With DFT-HSE06, we obtain for cubic Cl$_6$NaRb$_2$Sb in Fm$\bar{3}$m, no. 225 a theoretical minimum direct band gap of 4.09 eV, a theoretical E$_{gap}$ with SO coupling of 3.80 eV and a theoretical lowest direct bandgap including spin-orbit interaction of 4.00 eV.
With DFT-HSE06, we obtain for monoclinic AuCsF$_3$ in C2/m, no. 12 a theoretical minimum direct band gap of 2.09 eV, a theoretical E$_{gap}$ with SO coupling of 2.00 eV and a theoretical lowest direct bandgap including spin-orbit interaction of 2.00 eV.